Crystal & Symmetry & Case & Theory & Remark & Result \\
\hline
Ti$_2$TaVGe$_2$ & P$\bar{4}$m2, #115 & in the unit cell of Ti$_2$ZrVGe$_2$ & DFT-r2SCAN & - & lowest zone-center optical phonon frequency (negative if imaginary) 108.5 cm^-1 \\
plutonium ditelluride (PuTe$_2$) & P4/nmm, #129 & - & DFT-PBEsol & - & minority-spin electron-phonon coupling constant λ 0.38; λ$_{tr}$ (minority spin) 0.55 \\
CdPdF$_6$ & R$\bar{3}$, #148 & - & DFT-r2SCAN & - & maximum phonon frequency 653 cm^-1; highest zone-centre LO frequency 649 cm^-1; centroid of the phonon DOS 287 cm^-1; Debye temperature from the mean phonon frequency 551 K; largest phonon band gap 204 cm^-1; vibrational energy at 0 K 53.4 meV/atom \\
HgGa$_4$As$_4$Se & R3m, #160 & +2.4% [1$\bar{1}$00] uniaxial strain & DFT-r2SCAN & - & computed direct gap E$_g$,dir 0.362 eV \\
BaSrSeS & R3m, #160 & - & DFT-r2SCAN & - & NLO coefficient d$_{powder}$ 0.50 pm/V; largest nonlinear optical coefficient d with fundamental and second harmonic polarised in the same direction 0.99 pm/V; Miller coefficient 0.011 pm/V \\
Cd4ZnTe5 & R3m & - & r2SCAN+rVV10 & - & Bader partial charge averaged over Cd sites 0.60 e; Bader partial charge averaged over Zn sites 0.63 e; Bader partial charge averaged over Te sites -0.61 e \\
LaPt$_5$/Si(111) metal-semiconductor junction & - & - & r2SCAN with HSE06 band edges & this method failed its lab check & barrier height Φ$_{Bn}$ 0.73 eV; barrier height Φ$_{Bp}$ 0.39 eV \\
ZnTi$_3$N$_2$ & P6$_3$/mmc, #194 & - & DFT-r2SCAN & - & bulk modulus B$_0$ 176 GPa \\
Ta$_9$O$_{21}$(PO$_4$) & I$\bar{4}$, #82 & - & DFT-r2SCAN & without LO-TO splitting & highest-frequency Γ mode without LO–TO splitting 1094 cm^-1 \\
antimony(III) oxyfluoride (SbOF) & P2$_1$/m, #11 & - & r2SCAN+rVV10 & - & hole effective mass along a direction 15° from [101] 0.55 m_e; hole effective mass along b 0.83 m_e; hole effective mass along a direction 7° from [10$\bar{1}$] 4.9 m_e \\
Cs$_2$NaVO$_4$ & P2$_1$/m, #11 & - & DFT-r2SCAN & - & Bader partial charge averaged over Cs sites 0.85 e; Bader partial charge averaged over Na sites 0.88 e; Bader partial charge averaged over V sites 2.20 e; Bader partial charge averaged over O sites -1.20 e \\
Pm-3m VRh3(110) on Fm-3m Au(111) & - & - & r2SCAN+rVV10 & - & work of separation 3.13 J/m2; shortest nearest-neighbor distance across the interface 2.61 Å; V$_{CPD}$ -0.870 eV \\